Calculated properties

r²SCAN+rVV10 gives UP2O6F2 [P-3m1, no. 164] a total magnetic moment of 0.00 μB/formula unit.
r²SCAN gives Al4NiSrSi2 [P4/mmm, no. 123] a net magnetisation per formula unit of 0.00 μB.
r²SCAN predicts that VAlO3 [R3c, no. 161] has a net magnetisation per formula unit of 2.0 μB.
r²SCAN+D4 predicts that Bi3Se2S [P-3m1] has a total spin moment of 0.00 μB per formula unit.
r²SCAN+rVV10 gives KY(C2O4)2·4H2O [I41/a] a net magnetic moment of 0.00 μB/formula unit.
GGA-PBEsol gives Ta8W6Mo2PtC8N7 [P-6m2] a total spin moment per formula unit of 0.00 μB.
r²SCAN+rVV10 predicts that Tm2Te3 [Fddd] (remark: 4f moments left out) has a net magnetic moment of 0.00 μB/formula unit.
r²SCAN+U gives NpRbCs2Cl6 [P2_1/c, no. 14] a total magnetic moment of 4.0 μB per formula unit.